{"formula": "LaHfBiO6", "sg": "P312", "xc": "SCAN", "remark": "doubtful", "hole mass (harmonic mean over directions) [m_e]": 3.478}
{"formula": "Ba4Cd2BiAs3", "sg": "Cm", "xc": "HSE06 hybrid DFT", "hole mass (harmonic mean over directions) [m_e]": 0.270, "energy of mixing from Ba2CdBi2 and Ba2CdAs2 in the Cmc21 structure [meV/atom]": 7.661}
{"formula": "CaGa2SiP3N", "sg": "Cm", "xc": "OFR2", "hole mass (harmonic mean over directions) [m_e]": 0.601}
{"formula": "ordered Sr0.5Ca0.5TiN2", "sg": "P4mm", "xc": "DFT (PBEsol)", "hole mass (harmonic mean over directions) [m_e]": 0.345, "shear modulus (Hill average) [GPa]": 36.86, "Young's modulus (Hill average) [GPa]": 101.5, "elastic constant C11 [GPa]": 182.1, "elastic constant C12 [GPa]": 175.9}